Calculated properties

r2SCAN predicts that InAsTe3 [P21/c] has a unit cell volume of 736.8 Å³, a number of atoms in the cell of 20 and a volume per atom of 36.84 Å³. HSE06 gives YAl<sub>2</sub>N<sub>3</sub> [Amm2] a volume of the conventional unit cell of 296.3 Å³, a number of atoms in the cell of 24 and a volume per atom of 12.35 Å³. r2SCAN+rVV10 gives K<sub>3</sub>AcAs<sub>2</sub>S<sub>8</sub> [C2/c] a cell volume of 1584 Å³ and a number of atoms in the cell of 56. r2SCAN+rVV10 gives Ba<sub>2</sub>Au<sub>3</sub>InBi<sub>4</sub> [P-4m2] a volume of the unit cell of 297.7 Å³, a number of formula units Z of 1 and a volume per atom of 29.77 Å³. r2SCAN gives ZnMn<sub>2</sub>O<sub>4</sub> [I4<sub>1</sub>/a] a cell volume V (Z = 4) of 297.4 Å³. r2SCAN gives LiMg5B10C2 [Amm2] a volume of the conventional unit cell (Z = 2) of 324.4 Å³ and a volume per atom of 9.010 Å³. PBEsol gives Ga<sub>2</sub>SSe<sub>2</sub> [Imm2] a volume of the conventional unit cell of 234.8 Å³ and a number of formula units Z of 2. r2SCAN gives Ta<sub>2</sub>V<sub>3</sub>Al [P6<sub>3</sub>/mmc] a cell volume V (Z = 2) of 180.2 Å³. SevenNet-0 (machine-learned potential) predicts that RbZn<sub>2</sub>BO<sub>3</sub>F<sub>2</sub> [R32] (remark: doubtful: it relaxed to a cell whose proportions differ from the given one's by over 8%) has a cell volume V (hexagonal axes) of 489.4 Å³, a number of formula units Z of 3 and a volume per atom of 18.13 Å³. MACE-MPA-0 (machine-learned potential) predicts that Ba<sub>4</sub>LiAg<sub>3</sub>P<sub>4</sub> [Imm2] has a conventional cell volume (Z = 2) of 626.7 Å³ and a volume per atom of 26.11 Å³. r2SCAN+U+rVV10 gives AgMn<sub>3</sub>I<sub>8</sub> [C2/m] a volume of the conventional unit cell of 805.7 Å³ and a number of atoms in the cell of 24. PET-OMat-S (machine-learned potential) predicts that WTiN [Pmn2<sub>1</sub>] has a cell volume of 73.10 Å³, a number of atoms in the cell of 6 and a volume per atom of 12.18 Å³. PBEsol predicts that Sr<sub>3</sub>InO [Pm-3m] has a volume of the conventional unit cell (5 atoms) of 136.1 Å³. PBEsol gives YAl<sub>2</sub>Ge<sub>2</sub> [P-3m1] a conventional cell volume of 101.6 Å³, a number of formula units Z of 1 and a volume per atom of 20.33 Å³. SevenNet-l3i5 (machine-learned potential) predicts that KB<sub>2</sub>NbO<sub>6</sub> [R-3] has a volume of the conventional unit cell (hexagonal axes, Z = 3) of 398.3 Å³. HSE06 gives Na<sub>2</sub>Be<sub>4</sub>(B<sub>2</sub>O<sub>5</sub>)(BO<sub>3</sub>)<sub>2</sub> [P1] a cell volume (Z = 8) of 1613 Å³ and a volume per atom of 9.600 Å³. r2SCAN+U+rVV10 gives W<sub>2</sub>Re<sub>2</sub>O<sub>13</sub> [C2] a unit cell volume of 490.3 Å³, a number of formula units Z of 2 and a volume per atom of 14.42 Å³. r2SCAN+U gives KFeIr<sub>2</sub>O<sub>8</sub> [P2/c] a unit cell volume of 303.1 Å³ and a number of formula units Z of 2. PET-OMat-S (machine-learned potential) gives RuAl<sub>3</sub> [R-3m] a conventional cell volume (hexagonal axes) of 185.2 Å³, a number of atoms in the cell of 12 and a volume per atom of 15.44 Å³. r2SCAN predicts that TiMoAl<sub>2</sub>Si<sub>2</sub> [Amm2] has a cell volume V of 174.6 Å³ and a number of formula units Z of 2. CHGNet 0.3.0 (machine-learned potential) predicts that SnSi<sub>2</sub>O<sub>6</sub> [C2] has a unit-cell volume of 283.4 Å³ and a number of formula units Z of 2. MS0 gives BaZn<sub>2</sub>O<sub>3</sub> [Immm] a cell volume (12 atoms) of 161.1 Å³ and a volume per atom of 13.42 Å³. PET-OMAD-S (machine-learned potential) gives GeBi<sub>2</sub>Se<sub>2</sub>Te<sub>2</sub> [R-3m] (remark: doubtful: it relaxed to a cell whose proportions differ from the given one's by over 8%) a volume of the unit cell (hexagonal axes, 21 atoms) of 575.3 Å³. r2SCAN+rVV10 gives SrInBi [P4/nmm] a conventional cell volume of 215.8 Å³ and a number of atoms in the cell of 6.